Computed values

At the DFT-r2SCAN level, Ga3In4AgSr2 (space group P-4m2, No. 115) shows a 4s-projected electron count per Ga site in the occupied bands of 1.2, a centre of gravity of the occupied Ga 4s states with respect to the Fermi energy of -6.50 eV, a 4p-projected electron count per Ga site in the occupied bands of 2.4 and a centre of gravity of the occupied Ga 4p states with respect to the Fermi energy of -2.93 eV.
At the DFT-HSE06 level, C14H20CaO2 (space group Fdd2, No. 43) shows a calculated minimum direct band gap of 5.04 eV and a calculated band gap in the presence of spin-orbit coupling of 5.01 eV.
At the r2SCAN+U level, PdNi6O8 (space group Fm-3m, No. 225) shows a Pugh's ratio B/G of 2.00, a speed of longitudinal sound waves of 6.74 km s⁻¹, a speed of sound (transverse waves) of 3.69 km s⁻¹, a mean acoustic wave velocity of 4.12 km s⁻¹, a θ_D of 572 K and a minimum lattice thermal conductivity of 1.7 W/(m K).
According to DFT-r2SCAN, FeCo16NiS16 (space group P4/mmm, No. 123) has an average Bader charge of Ni of 0.62 e, an average Bader charge of Co of 0.51 e, an average Bader charge of Fe of 0.79 e and an average Bader charge of S of -0.60 e.
According to DFT-r2SCAN, SnGaRh2 (space group P4/mmm, No. 123) has a g(E_F) of 0.35 per eV per atom.
At the DFT-r2SCAN level, Zr2TaZn (space group Pmmm) shows an unscreened intraband plasma energy of 4.76 eV, a minimum unscreened plasma energy over polarizations of 3.49 eV, a position of the lowest plasmon resonance of 17.07 eV, a quasi-static Q_LSPR (−ε_1/ε_2) at 633 nm of 0.21, an α_s (opaque sample) of 39 % and a daylight transmittance of a 10 nm film of 22 %.
According to r2SCAN, from the optical spectrum, molybdenum(III) sulfide (space group P2_1/m, No. 11) has a Drude plasma frequency of 2.85 eV.
According to DFT-r2SCAN, AgMgPt2O6 (space group Cmmm) (at 600 K) has a median group velocity v_g of the heat carriers in the direction of maximum thermal conductivity of 2.7 km s⁻¹ and a median relaxation time of heat-carrying phonons along the highest-κ direction of 5.8 ps.